First-principles data

- CrAs (I41md), on the lattice of VAs: PBEsol (remark: doubtful: two programs disagree under PBEsol) refractive index n (λ = 589 nm) 3.187, Im(ñ) at 589 nm 2.261
- α-phosphorus(V) nitride (C2/c): r2SCAN calculated band gap E_g 4.15 eV [measured: P3N5 (amorphous): optical gap = 5.1 eV (film, approximate value)]
- Co₇Ni (P6̄m2): r2SCAN magnetization M 1.64 μ_B/atom
- Mg₂CdS₃ (Fdd2), interstitial H: DD-RSH-CAM (+/-) defect level above the top of the valence band 3.05 eV, (+/-) defect level below the bottom of the conduction band 1.42 eV
- BaSr₂In₂ (P4/mbm): r2SCAN real part of the dielectric constant at a wavelength of 633 nm -11, imaginary relative permittivity (2nk) at 633 nm 9.8
- amorphous Hf0.5Zr0.5O1.45N0.36 on Si: r²SCAN with hybrid band edges (remark: a learned potential made the glass; this method failed its lab check) conduction band step from the semiconductor to the insulator 1.124 eV, valence band step from the insulator to the semiconductor 2.072 eV
- Na₃Tc₂O₆ (C2/m): r2SCAN magnetization M 0.00 μ_B/atom
- CuS2 on AlGaN2(000-1): r²SCAN with HSE06 band edges (remark: this method failed its lab check) n-type SBH 3.12 eV, p-type SBH 1.06 eV
- La3NiAu (C2/m): r2SCAN electric field gradient V_zz at Ni -7.72 ×10²¹ V/m², η_Q(Ni) 0.71, absolute value of the nuclear quadrupole coupling constant of nickel 30.2 MHz, highest zero-field quadrupole resonance frequency of the Ni nuclei 16.3 MHz
- Hf₃Rh₂Co (P4/mmm), Ir at the Rh position, Ir doping level: 12.5%: r2SCAN electronic density of states near the Fermi level (within about 0.4 eV) 0.688 states/eV per atom, spin polarisation near the Fermi level 6.57 %, largest atomic spin magnetic moment 1.513 μ_B
- Pa2SI8 (C2/m): r²SCAN+rVV10 VBM-referenced center of mass of the occupied I 5p partial DOS -1.53 eV
- Pr₃MnBi₅ (P6₃/mcm): r²SCAN+rVV10 average interband contribution to Im(ε) in the 800–2500 nm range 31